First-principles data

DFT (PBEsol) predicts that Fe3 Ni2 Pt2 (space group P-1, #2) has a cell volume V (Z = 1) of 86.03 Å³. r2SCAN meta-GGA gives P4 Si3 (space group P2_1/m, #11) a cell volume V (Z = 4) of 626.1 Å³. r2SCAN meta-GGA predicts that Ni5 Ru1 Ta1 W1 (space group Amm2, #38) has a cell volume V of 195.8 Å³ and a number of formula units Z of 2. r2SCAN meta-GGA gives rhombohedral CaC6 a cell volume V (hexagonal axes, 21 atoms) of 217.1 Å³ and a volume per atom of 10.34 Å³. r2SCAN meta-GGA gives Hf1 La1 O1 (space group P-3, #147) a cell volume V of 1427 Å³ and a number of formula units Z of 24. r2SCAN+rVV10 gives Sb1 Sc4 Te3 (space group I4/mmm, #139) a cell volume V (16 atoms) of 402.6 Å³ and a volume per atom of 25.16 Å³. r2SCAN+rVV10 gives Br6 Ge2 Ra1 (space group R32, #155) a cell volume V (hexagonal axes) of 922.3 Å³, a number of formula units Z of 3 and a volume per atom of 34.16 Å³. r2SCAN meta-GGA gives La2 S1 Se2 (space group C2/m, #12) a cell volume V of 673.2 Å³ and a number of formula units Z of 4. r2SCAN meta-GGA predicts that Au1 Ba2 Ge3 In4 (space group P-4m2, #115) has a cell volume V (Z = 1) of 269.6 Å³. r2SCAN meta-GGA predicts that LiBaP (space group P-6m2) has a cell volume V of 76.29 Å³, a number of atoms in the cell of 3 and a volume per atom of 25.43 Å³. rev-vdW-DF2 gives Ge2 S2 Sc2 Se3 (space group P-3m1, #164) a cell volume V of 199.8 Å³ and a number of atoms in the cell of 9. DFT (PBEsol) gives Ba1 In2 P2 (space group P6_3/mmc, #194) a cell volume V (10 atoms) of 272.3 Å³.